Computed values

Compound	Symmetry	System	Method	Remark	Result
Sr6Bi3O	Cmc21	-	HSE	-	calculated SOC-corrected band gap 0.00 eV
ordered GeTe0.5Se0.5	Pm	-	HSE	-	calculated minimum direct band gap 0.21 eV; calculated SOC-corrected band gap 0.10 eV; calculated minimum direct band gap with spin-orbit coupling 0.11 eV
As2SeS2	P21/c	substitutional Ge on the As site (GeAs), site multiplicity 4, Wyckoff letter e, coordinates 0.29 0.67 0.98	r2SCAN+rVV10 with HSE06 band edges	-	(+1/0) donor level above the valence band 0.34 eV; donor ionization energy (+1/0) 1.45 eV; acceptor ionization energy (0/−1) 0.73 eV; (0/−1) acceptor level below the conduction band 1.06 eV
YH3	P63cm	(11-20) surface, ending in half a plane of H over 3 H, from the bulk band edges	HSE	-	surface electron affinity χ 4.20 eV
Mn3VS6	R3	-	r2SCAN with spin–orbit coupling	-	V orbital moment for magnetization along the c axis -0.026 μ_B; V orbital moment for magnetization along the a axis -0.029 μ_B
I-42d AgGaSe2(101) on I-42d MgGeP2(101), fit 2	-	-	HSE	this method missed its lab check	conduction band offset of AgGaSe2 with respect to MgGeP2 -0.50 eV
CaBe5P4	R3m	-	r²SCAN	-	V/N 14.7 Å^3/atom
MnPd2Li	Fm-3m	-	MACE-MPA-0 (machine-learned potential)	-	longitudinal sound speed in the polycrystalline material 4.293 km s⁻¹; shear sound speed (polycrystalline) 2.155 km s⁻¹; elastic Debye temperature θD 296.0 K
La3Ag2Ga	P-3m1	-	r²SCAN	-	ρ × λ (worst axis) 25.0 ×10⁻¹⁶ Ω m²; degree of transport spin polarisation -18 %
sulvanite Cu3NbTe4	P-43m	-	HSE06 with spin–orbit coupling	-	undoped electrical conductivity over relaxation time at 900 K 0.0019 ×10¹⁸ per Ω m s
Cr2Al	I4/mmm	-	r²SCAN	-	imaginary part of the interband dielectric function at 3 eV 20; imaginary part of the interband dielectric function at 5 eV 8.9
Au2AsPO8	C2	-	DD-RSH-CAM	-	calculated VBM–CBM gap 5.39 eV
ordered La3CuSi0.5Ge0.5Se7	P3	-3.6% uniaxial strain parallel to [1-100]	r2SCAN0	-	calculated VBM–CBM gap 3.24 eV
Li2LaGdF8	I-4	-	r²SCAN	-	hole effective mass in the ab plane 27 mₑ; c-axis hole mass mh,c 24 mₑ
LiTaO2	P63/mmc	-	Boltzmann equation in r2SCAN	-	ratio of coherence conductivity κc to total lattice thermal conductivity κL at 300 K (BTE with the r2SCAN functional) 0.38 %; max-to-min anisotropy ratio of the phonon thermal conductivity at 300 K from r²SCAN BTE calculations 4.50; r2SCAN phonon thermal conductivity κph in the direction of poorest heat conduction at 300 K 8.00 W m⁻¹ K⁻¹; average relative linewidth ⟨Γ/ω⟩ at 300 K from the r2SCAN phonon Boltzmann equation 1.58 %; directionally averaged lattice thermal conductivity κL at 300 K from the r2SCAN phonon BTE 26.68 W m⁻¹ K⁻¹
Ba2Mn3Sb2O2	I4/mmm	-	r2SCAN with spin–orbit coupling	-	magnetocrystalline anisotropy energy per unit volume 0.53 MJ/m³; MCA energy 0.22 meV per magnetic atom